DFT results

DFT-PBEsol run on Co-Ni-Mn compound Co3NiMn4 (Im-3m) (remark: doubtful) finished: mixing energy relative to NiMn and CoMn in the Pm-3m structure = 11.64 meV/atom